First-principles data

When the dilute limit of Cu doping in κ-Co3AlC is calculated with DFT (r2SCAN), the Cu solution energy E_sol is 0.80 eV, the Cu solution enthalpy at saturation is 0.80 eV, the lattice volume change per dissolved copper atom is -0.3 Å3 and the ΔH_sol(saturation) − ΔH_sol(elemental reference) is 0.00 eV.
When a dilute Cu solute in MgScTi2CN3 (R3m) is calculated with DFT (r2SCAN), the Cu solution energy E_sol is 2.19 eV, the Cu solution enthalpy at saturation is 2.30 eV, the lattice volume change per dissolved copper atom is 9.0 Å3 and the ΔH_sol(saturation) − ΔH_sol(elemental reference) is 0.11 eV.
We ran DFT (r2SCAN) on the dilute limit of Cu doping in tetragonal TbTa2Os2 (I4/mmm) and found that its Cu solution energy E_sol is 1.04 eV, its Cu solution enthalpy at saturation is 1.33 eV, its lattice volume change per dissolved copper atom is -2.4 Å3 and its ΔH_sol(saturation) − ΔH_sol(elemental reference) is 0.30 eV.
We ran DFT (r2SCAN) on a dilute Cu solute in TaNb3C4 (Cmmm) and found that its Cu solution energy E_sol is 2.68 eV, its Cu solution enthalpy at saturation is 2.68 eV, its lattice volume change per dissolved copper atom is 8.3 Å3 and its ΔH_sol(saturation) − ΔH_sol(elemental reference) is 0.00 eV.